According to PET-OMAD-S (machine-learned potential), orthorhombic WTeO₃Se₃ (Cmm2) has a unit cell volume (16 atoms) of 424.4 Å³ and a volume per atom of 26.53 Å³.
According to PBE, orthorhombic Pb₂HfSnO₆ (Pmm2) has a unit cell volume (Z = 1) of 143.9 Å³ and a volume per atom of 14.39 Å³.
According to r²SCAN-L, cubic sodium iodide (Fm3̄m) has a cell volume (Z = 4) of 266.1 Å³.
At the PBE level, Mg6AlSn (P-6m2) shows a cell volume V (8 atoms) of 175.3 Å³ and a volume per atom of 21.92 Å³.
According to r²SCAN+rVV10, orthorhombic Sr₅Sn₂As₆ (Pbam) has a cell volume V (26 atoms) of 747.8 Å³.
At the PBEsol level, triclinic RbMgAsBr₃Cl₃ (P1) shows a cell volume V (Z = 1) of 284.5 Å³.
According to r²SCAN, trigonal Eu₃STe₂ (P3̄m1) has a unit cell volume (6 atoms) of 190.0 Å³.
According to PBE, Zintl phase sodium thallide has a conventional cell volume of 452.2 Å³, a number of atoms in the cell of 16 and a volume per atom of 28.26 Å³.
At the PBE0-1/3+SOC level, CuAgGeS2Te (P1) shows a cell volume V (Z = 1) of 139.0 Å³.
According to r²SCAN, hexagonal CuZnAs (P6₃mc) has a conventional cell volume (Z = 2) of 106.4 Å³ and a volume per atom of 17.73 Å³.
According to MACE-MPA-0 (machine-learned potential), tetragonal MnCu₄S₅ (I4̄) has a unit-cell volume (Z = 2) of 359.3 Å³.
At the PBEsol level, rhombohedral SbGa₂Al₂N₅ (R3m) shows a cell volume V (hexagonal axes, Z = 3) of 358.6 Å³ and a volume per atom of 11.95 Å³.
According to r²SCAN, CdGdPtGe2 (I-4m2) has a volume of the unit cell of 195.9 Å³ and a number of atoms in the cell of 10.
According to r²SCAN+SOC, monoclinic Sc₆Si₂TeSe₃ (C2) has a volume of the conventional unit cell of 512.5 Å³ and a number of formula units Z of 2.
According to revPBE, silicon has a cell volume (8 atoms) of 166.2 Å³.
At the PBEsol level, rhombohedral In₅As₂Sb₃ (R3̄m) shows a unit cell volume (hexagonal axes) of 764.3 Å³, a number of formula units Z of 3 and a volume per atom of 25.48 Å³.
At the HISS level, orthorhombic NbPdSi (Pnma) shows a unit cell volume (12 atoms) of 177.7 Å³.
According to PBEsol, orthorhombic Nb₂VAlN₂ (Imm2) has a cell volume (Z = 2) of 147.7 Å³.
At the r²SCANh level, ScPtAl (Pnma) shows a cell volume (Z = 4) of 208.6 Å³ and a volume per atom of 17.38 Å³.
At the r²SCAN level, LiCaMg3B3N6 (R-3m) shows a unit cell volume (hexagonal axes, 42 atoms) of 445.9 Å³.
According to PBEsol, tetragonal Au₂CdZn (I4/mmm) has a volume of the unit cell (8 atoms) of 135.3 Å³.
At the PBEsol level, cubic Sc₂TiAlO₆ (Fm3̄m) shows a unit cell volume (40 atoms) of 407.4 Å³.
At the HSE06 level, rhombohedral BaAg₂Al (R3̄m) shows a cell volume V (hexagonal axes, Z = 3) of 329.3 Å³ and a volume per atom of 27.44 Å³.
According to r²SCAN+U, CoO2 (Fd-3m) has a unit cell volume of 493.4 Å³ and a number of atoms in the cell of 48.
According to r²SCAN, tetragonal Sc₃Ru₂Au (P4/mmm) has a cell volume (Z = 1) of 103.2 Å³.
At the PET-OMat-S (machine-learned potential) level, monoclinic AlGa₂PSb₂ (Cm) shows a cell volume of 324.5 Å³, a number of formula units Z of 2 and a volume per atom of 27.04 Å³.
At the r²SCAN+D3(BJ) level, orthorhombic BaO₃ (Aea2) shows a cell volume V of 264.8 Å³ and a number of atoms in the cell of 16.
At the PBE level, TaNbMo2As4 (Pm) shows a cell volume V of 138.0 Å³ and a number of formula units Z of 1.
At the PBEsol level, trigonal PdAu₂AgIn (P3m1) shows a unit cell volume (5 atoms) of 95.25 Å³.
According to TM, hexagonal Ti₆CuP₂ (P6̄2m) has a cell volume V (Z = 1) of 133.0 Å³.
According to PET-MAD-S 1.6 (machine-learned potential), tetragonal W₂Ti₂CuAl₃ (P4mm) has a unit-cell volume (Z = 1) of 120.7 Å³.
According to PBEsol, trigonal GaB₂N₂P (P3m1) has a unit cell volume (Z = 1) of 58.10 Å³.